Simulation summary

- HfCs2As2 in Ibam, #72, temperature: 300: Boltzmann equation in PET-OMAD, on a structure that the potential relaxed and DFT didn't Tr(κL)/3 at 300 K (BTE, ML interatomic potential) 0.61 W/(m·K), BTE-calculated κ_latt in the direction of easiest heat flow at 300 K (ML interatomic potential) 1.14 W/(m·K), lattice contribution to the thermal conductivity at 300 K, minimized over direction (Boltzmann equation, ML interatomic potential) 0.25 W/(m·K), κph anisotropy ratio (max/min, 300 K, MLFF + BTE) 4.61, orientation-averaged phonon thermal conductivity at 300 K excluding phonon-isotope scattering (BTE with MLIP force constants) 0.61 W/(m·K), average phonon broadening relative to mode frequency at 300 K from the BTE with a machine-learning force field 4.0 %
- SrFe2P4O14 in P-1, spins alternating (001) planes: HSEsol computed bandgap 3.72 eV
- LiPt2Ga in Fm-3m: r2SCAN ΔEf -0.76 eV/atom
- Pb4AsSe3 in R-3m, #166: r²SCAN with the coupling to phonons r2SCAN Sommerfeld coefficient 16.87 mJ/(mol K²)
- Ir2Y2Ge3As in Immm, #71: r2SCAN total magnetic moment per atom 0.00 Bohr magnetons per atom
- Rb2CaPbBr6 in C2/m: HSE06 computed bandgap 4.07 eV
- FeNiNaO3 in P2_1/m, #11: r²SCAN+U (remark: the magnetic order is undecided) largest atomic magnetic moment 3.88 μ_B, magnetization 0.00 T, E(lowest non-FM order) − E(FM) -65 meV per magnetic atom
- WBiO3 in Pm-3m, #221: PBEsol, from the Fermi surface mean plasma frequency 5.55 eV
- FeHfSi in P-62m, #189: r2SCAN largest atomic magnetic moment 2.08 μ_B, magnetization 0.00 T, abs(P(EF)) 0.0 %, E(lowest non-FM order) − E(FM) -119 meV per magnetic atom
- RbScC2O6 in R-3m, #166, no spin: r2SCAN B0 51 GPa
- LiNi2CrO4 in Cmmm: a learned potential, quasi-harmonic to first order, on a structure that the potential relaxed and DFT didn't direction-averaged linear CTE at 300 K (MLIP) 10.4 10⁻⁶/K, mean αL (ML potential, 300–1000 K) 12.3 10⁻⁶/K, Grüneisen parameter γ at 300 K (MLIP) 1.52, thermal pressure coefficient at 300 K from a machine-learning potential 5.43 MPa/K, a-axis CTE at 300 K (MLIP) 9.9 10⁻⁶/K, linear thermal expansivity parallel to b at T = 300 K (machine-learned force field) 12.0 10⁻⁶/K
- In4GaAlN6 in Cm, (010) surface, 5.1 Å film: PBEsol computed bandgap 0.32 eV